Computed values

r2SCAN run on a-HfO2/Ni3Ti interface (remark: a learned potential made the glass; this method failed a lab check: effective work function on HfO₂) finished: effective work function (EWF) = 4.089 eV
r2SCAN run on a-ZrO2/crystalline Hf3TiN4 interface, interfacial oxygen 7 nm⁻² (remark: a learned potential made the glass; this method failed its lab check) finished: effective work function (EWF) = 4.119 eV
r2SCAN run on a-ZrO2/V3Si interface (remark: a learned potential made the glass; this method failed a lab check: effective work function on HfO₂) finished: effective work function (EWF) = 3.973 eV
r2SCAN run on crystalline WZrN2 on amorphous HfSiO4 (remark: a learned potential made the glass; this method failed its lab check) finished: effective work function (EWF) = 4.712 eV